Simulation summary

DFT (r2SCAN) gives Ti2Rh5As in Pbam, #55 a N_3d(E_F) of Ti in states/(eV·Ti atom) of 0.064, a N_4d(E_F) of Rh in states/(eV·Rh atom) of 0.13, a N_4s(E_F) of As in states/(eV·As atom) of 0.003 and a N_4p(E_F) of As in states/(eV·As atom) of 0.025.

DFT (r2SCAN) gives In2Sn4Bi in Cmmm a N_5s(E_F) of In in states/(eV·In atom) of 0.12, a N_5p(E_F) of In in states/(eV·In atom) of 0.34, a N_5s(E_F) of Sn in states/(eV·Sn atom) of 0.085, a N_5p(E_F) of Sn in states/(eV·Sn atom) of 0.42, a N_6s(E_F) of Bi in states/(eV·Bi atom) of 0.031 and a N_6p(E_F) of Bi in states/(eV·Bi atom) of 0.61.

DFT (r2SCAN) predicts that Ni5GaP2 in Immm, #71 has a N_3d(E_F) of Ni in states/(eV·Ni atom) of 0.58, a N_4s(E_F) of Ga in states/(eV·Ga atom) of 0.088, a N_4p(E_F) of Ga in states/(eV·Ga atom) of 0.27 and a N_3p(E_F) of P in states/(eV·P atom) of 0.39.

DFT (r2SCAN) predicts that CaAg4Zn2Al in R-3m, #166 has a N_3d(E_F) of Ca in states/(eV·Ca atom) of 0.50, a N_4d(E_F) of Ag in states/(eV·Ag atom) of 0.039, a N_3d(E_F) of Zn in states/(eV·Zn atom) of 0.006 and a N_3p(E_F) of Al in states/(eV·Al atom) of 0.37.

DFT (r2SCAN) gives VWRhPt in Pmmm, #47 a N_3d(E_F) of V in states/(eV·V atom) of 0.80, a N_5d(E_F) of W in states/(eV·W atom) of 0.56, a N_4d(E_F) of Rh in states/(eV·Rh atom) of 0.28 and a N_5d(E_F) of Pt in states/(eV·Pt atom) of 0.18.

DFT (r2SCAN) predicts that Mn4BiSb3 in Pmm2, #25 has a N_3d(E_F) of Mn in states/(eV·Mn atom) of 0.39, a N_6s(E_F) of Bi in states/(eV·Bi atom) of 0.013, a N_6p(E_F) of Bi in states/(eV·Bi atom) of 0.30, a N_5s(E_F) of Sb in states/(eV·Sb atom) of 0.023 and a N_5p(E_F) of Sb in states/(eV·Sb atom) of 0.32.

DFT (r2SCAN) gives Mg4PtGa3 in Pmm2, #25 a N_5d(E_F) of Pt in states/(eV·Pt atom) of 0.20, a N_4s(E_F) of Ga in states/(eV·Ga atom) of 0.058 and a N_4p(E_F) of Ga in states/(eV·Ga atom) of 0.47.

DFT (r2SCAN) gives MgZrPd6 in P4/mmm, #123 a N_4d(E_F) of Zr in states/(eV·Zr atom) of 0.59 and a N_4d(E_F) of Pd in states/(eV·Pd atom) of 0.58.

DFT (r2SCAN) gives Sc2Mn4Cu3C3 in C2/c, #15 a N_3d(E_F) of Sc in states/(eV·Sc atom) of 0.57, a N_3d(E_F) of Mn in states/(eV·Mn atom) of 0.74, a N_3d(E_F) of Cu in states/(eV·Cu atom) of 0.15 and a N_2p(E_F) of C in states/(eV·C atom) of 0.10.

DFT (r2SCAN) predicts that CaZrP2 in R-3m, #166 has a N_3d(E_F) of Ca in states/(eV·Ca atom) of 0.069, a N_4d(E_F) of Zr in states/(eV·Zr atom) of 0.15 and a N_3p(E_F) of P in states/(eV·P atom) of 0.099.

DFT (r2SCAN) predicts that Cu3Sn3S8 in R-3m has a N_3d(E_F) of Cu in states/(eV·Cu atom) of 0.48, a N_5s(E_F) of Sn in states/(eV·Sn atom) of 0.015, a N_5p(E_F) of Sn in states/(eV·Sn atom) of 0.012 and a N_3p(E_F) of S in states/(eV·S atom) of 0.24.

DFT (r2SCAN) gives ScWMn in Imma, #74 a N_3d(E_F) of Sc in states/(eV·Sc atom) of 0.78, a N_5d(E_F) of W in states/(eV·W atom) of 0.55 and a N_3d(E_F) of Mn in states/(eV·Mn atom) of 0.68.

DFT (r2SCAN) gives Ti6CP2 in C2/m a N_3d(E_F) of Ti in states/(eV·Ti atom) of 0.95, a N_2p(E_F) of C in states/(eV·C atom) of 0.073 and a N_3p(E_F) of P in states/(eV·P atom) of 0.048.

DFT (r2SCAN) gives Sr2Mg6Au3 in P-62m a N_4d(E_F) of Sr in states/(eV·Sr atom) of 0.76 and a N_5d(E_F) of Au in states/(eV·Au atom) of 0.039.

r2SCAN+U+rVV10 predicts that InV2Cl6 in P-31m, #162 has a N_5s(E_F) of In in states/(eV·In atom) of 0.18, a N_5p(E_F) of In in states/(eV·In atom) of 0.001, a N_3d(E_F) of V in states/(eV·V atom) of 0.020 and a N_3p(E_F) of Cl in states/(eV·Cl atom) of 0.021.

DFT (r2SCAN) predicts that CaIr2GaSi in P4/nmm has a N_3d(E_F) of Ca in states/(eV·Ca atom) of 0.18, a N_5d(E_F) of Ir in states/(eV·Ir atom) of 0.27, a N_4s(E_F) of Ga in states/(eV·Ga atom) of 0.055, a N_4p(E_F) of Ga in states/(eV·Ga atom) of 0.30 and a N_3p(E_F) of Si in states/(eV·Si atom) of 0.16.

r2SCAN+rVV10 gives Eu4Sb2O in I4/mmm, #139 a N_5d(E_F) of Eu in states/(eV·Eu atom) of 0.045, a N_4f(E_F) of Eu in states/(eV·Eu atom) of 0.067, a N_5s(E_F) of Sb in states/(eV·Sb atom) of 0.002, a N_5p(E_F) of Sb in states/(eV·Sb atom) of 0.019 and a N_2p(E_F) of O in states/(eV·O atom) of 0.012.

DFT (r2SCAN) gives Mn2Fe2Ni2GaAl in P-4m2, #115 a N_3d(E_F) of Mn in states/(eV·Mn atom) of 0.51, a N_3d(E_F) of Fe in states/(eV·Fe atom) of 0.98, a N_3d(E_F) of Ni in states/(eV·Ni atom) of 0.37, a N_4s(E_F) of Ga in states/(eV·Ga atom) of 0.026, a N_4p(E_F) of Ga in states/(eV·Ga atom) of 0.23 and a N_3p(E_F) of Al in states/(eV·Al atom) of 0.22.

DFT (r2SCAN) predicts that Y3Zn2Si4 in C2/m has a N_4d(E_F) of Y in states/(eV·Y atom) of 0.51, a N_3d(E_F) of Zn in states/(eV·Zn atom) of 0.009 and a N_3p(E_F) of Si in states/(eV·Si atom) of 0.092.

DFT (r2SCAN) predicts that Sc12Co6Sn in Im-3, #204 has a N_3d(E_F) of Sc in states/(eV·Sc atom) of 0.37, a N_3d(E_F) of Co in states/(eV·Co atom) of 0.27, a N_5s(E_F) of Sn in states/(eV·Sn atom) of 0.004 and a N_5p(E_F) of Sn in states/(eV·Sn atom) of 0.088.

DFT (r2SCAN) predicts that TiTa3Al2C2 in P3m1 has a N_3d(E_F) of Ti in states/(eV·Ti atom) of 0.77, a N_5d(E_F) of Ta in states/(eV·Ta atom) of 0.47, a N_3p(E_F) of Al in states/(eV·Al atom) of 0.12 and a N_2p(E_F) of C in states/(eV·C atom) of 0.061.

DFT (r2SCAN) gives Ca4PdPt2Ag in R-3m, #166 a N_3d(E_F) of Ca in states/(eV·Ca atom) of 0.17, a N_4d(E_F) of Pd in states/(eV·Pd atom) of 0.052, a N_5d(E_F) of Pt in states/(eV·Pt atom) of 0.13 and a N_4d(E_F) of Ag in states/(eV·Ag atom) of 0.014.

r2SCAN+rVV10 predicts that Pt2Te3Se in C2/m, #12 has a N_5d(E_F) of Pt in states/(eV·Pt atom) of 0.33, a N_5s(E_F) of Te in states/(eV·Te atom) of 0.034, a N_5p(E_F) of Te in states/(eV·Te atom) of 0.32 and a N_4p(E_F) of Se in states/(eV·Se atom) of 0.33.

r2SCAN+rVV10 gives Mn2CrTe4 in Imma, #74 a N_3d(E_F) of Mn in states/(eV·Mn atom) of 0.13, a N_3d(E_F) of Cr in states/(eV·Cr atom) of 0.42, a N_5s(E_F) of Te in states/(eV·Te atom) of 0.015 and a N_5p(E_F) of Te in states/(eV·Te atom) of 0.36.

DFT (r2SCAN) predicts that Mn5Si in P4/mmm, #123 has a N_3d(E_F) of Mn in states/(eV·Mn atom) of 0.53 and a N_3p(E_F) of Si in states/(eV·Si atom) of 0.080.

DFT (r2SCAN) predicts that CuAu5 in C2/m, #12 has a N_3d(E_F) of Cu in states/(eV·Cu atom) of 0.091 and a N_5d(E_F) of Au in states/(eV·Au atom) of 0.085.

DFT (r2SCAN) gives Hf2Si in I4/mcm a N_5d(E_F) of Hf in states/(eV·Hf atom) of 0.48 and a N_3p(E_F) of Si in states/(eV·Si atom) of 0.085.

DFT (r2SCAN) gives RhIrGa2 in Fm-3m a N_4d(E_F) of Rh in states/(eV·Rh atom) of 0.64, a N_5d(E_F) of Ir in states/(eV·Ir atom) of 0.46, a N_4s(E_F) of Ga in states/(eV·Ga atom) of 0.064 and a N_4p(E_F) of Ga in states/(eV·Ga atom) of 0.13.

DFT (r2SCAN) gives La4NiCu3 in Pm, #6 a N_5d(E_F) of La in states/(eV·La atom) of 1.28, a N_4f(E_F) of La in states/(eV·La atom) of 0.11, a N_3d(E_F) of Ni in states/(eV·Ni atom) of 0.40 and a N_3d(E_F) of Cu in states/(eV·Cu atom) of 0.090.

DFT (r2SCAN) gives Sc3Hf4N8 in C2/m, #12 a N_3d(E_F) of Sc in states/(eV·Sc atom) of 0.18, a N_5d(E_F) of Hf in states/(eV·Hf atom) of 0.18 and a N_2p(E_F) of N in states/(eV·N atom) of 0.037.

DFT (r2SCAN) gives Fe4Pt15Cu in P4/mmm, #123 a N_3d(E_F) of Fe in states/(eV·Fe atom) of 0.47, a N_5d(E_F) of Pt in states/(eV·Pt atom) of 0.79 and a N_3d(E_F) of Cu in states/(eV·Cu atom) of 0.40.

DFT (r2SCAN) predicts that Cr4ZnGaN2 in P-6m2, #187 has a N_3d(E_F) of Cr in states/(eV·Cr atom) of 0.70, a N_3d(E_F) of Zn in states/(eV·Zn atom) of 0.008, a N_4s(E_F) of Ga in states/(eV·Ga atom) of 0.013, a N_4p(E_F) of Ga in states/(eV·Ga atom) of 0.11 and a N_2p(E_F) of N in states/(eV·N atom) of 0.066.